{"compound": "Ag3Cr2O8", "space_group": "#64", "method": "HSE06", "calculated E_g (one spin channel) [eV]": 2.78}
{"compound": "F12LiRb4Zn3", "space_group": "#229", "method": "HSE06", "calculated E_g (one spin channel) [eV]": 7.84}
{"compound": "Fe2Co2Ni2GaAl", "space_group": "P-4m2", "method": "HSE06", "calculated E_g (one spin channel) [eV]": 1.63}
{"compound": "CsMg4Mn6O15", "space_group": "Im-3m", "method": "HSE06", "calculated E_g (one spin channel) [eV]": 5.31}
{"compound": "Ag3ReI2Cl6", "space_group": "C2/m", "method": "HSE06", "calculated E_g (one spin channel) [eV]": 2.04}
{"compound": "Br12KMn5", "space_group": "#12", "method": "HSE06", "calculated E_g (one spin channel) [eV]": 4.76}